First-principles data

r²SCAN predicts that CaPd2PSi (space group I4mm) has a density of states N(E) averaged over approximately E_F ± 0.2 eV of 0.408 states/eV per atom, a polarization-averaged intraband plasma energy of 4.325 eV, a Drude plasma frequency for light polarized in the basal plane of 3.808 eV, an unscreened plasma frequency along c of 5.209 eV, a (ρλ)_avg over directions of 15.31 10⁻¹⁶ Ω m² and an ab-plane ρ × λ of 18.29 10⁻¹⁶ Ω m².